DFT results

With r²SCAN+rVV10, we obtain for La5P4S (Immm) (remark: metallic, and in good metals electrons carry most of the heat) an electronic thermal conductivity at room temperature from the Wiedemann–Franz law (r2SCAN) of 28 W/(m K), a B/G of 1.66, a longitudinal speed of sound of 5.27 km/s, a transverse elastic wave velocity v_t of 3.05 km/s, a mean sound velocity v_m of 3.38 km/s, a Θ_D of 335 K and a minimum lattice thermal conductivity of 0.70 W/(m K).
With DFT-HSE06, we obtain for a (1 0 0)-oriented C10H8CoN8O2 surface (P-1) (outermost layer O2H2, subsurface H, from the bulk band edges) a valence band maximum below the vacuum level of 5.89 eV.
Calculations on Ca5Pt2Sn (I4/mcm) with DFT-r2SCAN yield a shear elastic modulus of 20.6 GPa, a Young's modulus E of 53.4 GPa, a negative ratio of transverse to axial strain of 0.29, a calculated density of 5.33 g cm⁻³, a bulk modulus of 42.6 GPa and a Ranganathan–Ostoja-Starzewski anisotropy index of 0.34.
Calculations on Ir2HgGa (Fm-3m) with DFT-HSE06 yield a DOS near E_F (about ±0.2 eV) of 0.234 states/eV per atom and an average Fermi velocity of 10.11 10⁵ m/s.
Calculations on Sc2Ti2O5Se2 (I4/mmm) with DFT-r2SCAN yield a calculated density of 4.14 g cm⁻³ and a cohesive energy of the solid of 6.28 eV atom⁻¹.
Calculations on YCoRuGa2 (I-4m2) with DFT-r2SCAN yield a ruthenium electric field gradient (V_zz) of 6.84 ×10²¹ V/m², an EFG asymmetry parameter η at the Ru site of 0.00, an absolute value of eQV_zz/h at the ruthenium nucleus of 76.1 MHz, a highest zero-field quadrupole resonance frequency of the Ru nuclei of 22.8 MHz, a gallium electric field gradient (V_zz) of 5.34 ×10²¹ V/m² and an EFG asymmetry parameter η at the Ga site of 0.94.
Calculations on ScVFe (Imma) with DFT-r2SCAN yield an imaginary part of the dielectric constant due to interband transitions at 3 eV of 17 and an imaginary part of the dielectric constant due to interband transitions at 5 eV of 7.7.
With r²SCAN+SOC, we obtain for TaV4W (F-43m) a V/N of 14.5 Å³ per atom.
With DFT-PBEsol, we obtain for the (11-20) surface of Ga2Al3PAs4 (R3m) (4.0 Å film) an E_vac − E_CBM of 3.79 eV.
Calculations on BaCaAg2P2 (P-3m1) (at a temperature of 300 K) with DFT-r2SCAN yield a phononic part of the thermal conductivity for heat flow along the crystallographic a axis of 3.0 W/(m K), a b-direction phonon thermal conductivity k_ph of 3.0 W/(m K) and a LTC along the c-axis of 1.9 W/(m K).
Calculations on Tl4Nb4O13 (R3m) with r²SCAN+rVV10 yield a magnetization M of 0.10 Bohr magnetons per atom.
With DFT-r2SCAN, we obtain for a (0 0 1)-oriented Li4SeO5 surface (C2/c) (outermost layer Li, subsurface O and Li) a specific surface energy of 0.70 J m-2.